Calculated properties

compound & space group & functional & remark & result \\
\hline
DyScSb & P4/nmm, #129 & r2SCAN meta-GGA & - & intermediate-to-maximum principal plasma frequency ratio 1; solar absorptance α$_{s}$ (flat surface) 56 %; daylight transmittance at a film thickness of 10 nm 40 %; localised surface plasmon Q factor (−ε$_{1}$/ε$_{2}$) for 633 nm light 0.00; optical reflectivity at a wavelength of 633 nm 40 %; ΔR between polarizations at 633 nm 2 points \\
Ba$_{2}$Ni$_{2}$Zn & R$\bar{3}$m, #166 & r2SCAN+rVV10 & - & intermediate-to-maximum principal plasma frequency ratio 1; solar absorptance α$_{s}$ (flat surface) 47 %; daylight transmittance at a film thickness of 10 nm 38 %; localised surface plasmon Q factor (−ε$_{1}$/ε$_{2}$) for 633 nm light 0.00; optical reflectivity at a wavelength of 633 nm 47 %; ΔR between polarizations at 633 nm 18 points \\
Hg$_{4}$In$_{5}$Te & C2/m, #12 & r2SCAN+rVV10 & - & intermediate-to-maximum principal plasma frequency ratio 0.99; solar absorptance α$_{s}$ (flat surface) 20 %; daylight transmittance at a film thickness of 10 nm 19 %; localised surface plasmon Q factor (−ε$_{1}$/ε$_{2}$) for 633 nm light 1.03; optical reflectivity at a wavelength of 633 nm 78 %; ΔR between polarizations at 633 nm 3 points \\
Y$_{9}$Mg$_{4}$Co & P6$_{3}$/mmc, #194 & r2SCAN meta-GGA & - & intermediate-to-maximum principal plasma frequency ratio 0.61; solar absorptance α$_{s}$ (flat surface) 40 %; daylight transmittance at a film thickness of 200 nm 0.00 %; localised surface plasmon Q factor (−ε$_{1}$/ε$_{2}$) for 555 nm light 0.30; optical reflectivity at a wavelength of 555 nm 56 %; ΔR between polarizations at 555 nm 4 points \\
TiSe$_{5}$ & Cmcm, #63 & r2SCAN+D4 & only rough, in a semimetal & intermediate-to-maximum principal plasma frequency ratio 0.57 \\
Sc2Zr3N4 & C2/m & r2SCAN meta-GGA & - & intermediate-to-maximum principal plasma frequency ratio 0.91; solar absorptance α$_{s}$ (flat surface) 44 %; daylight transmittance at a film thickness of 10 nm 31 %; localised surface plasmon Q factor (−ε$_{1}$/ε$_{2}$) for 633 nm light 0.27; optical reflectivity at a wavelength of 633 nm 57 %; ΔR between polarizations at 633 nm 18 points \\
Pd7Se2 & P21/c & r2SCAN meta-GGA & - & intermediate-to-maximum principal plasma frequency ratio 0.99; solar absorptance α$_{s}$ (flat surface) 43 %; daylight transmittance at a film thickness of 10 nm 27 %; localised surface plasmon Q factor (−ε$_{1}$/ε$_{2}$) for 633 nm light 0.06; optical reflectivity at a wavelength of 633 nm 53 %; ΔR between polarizations at 633 nm 3 points \\
LuScTe2 & R-3m & r2SCAN meta-GGA & - & intermediate-to-maximum principal plasma frequency ratio 1; solar absorptance α$_{s}$ (flat surface) 47 %; daylight transmittance at a film thickness of 10 nm 75 %; localised surface plasmon Q factor (−ε$_{1}$/ε$_{2}$) for 532 nm light 0.00; optical reflectivity at a wavelength of 532 nm 16 %; ΔR between polarizations at 532 nm 2 points \\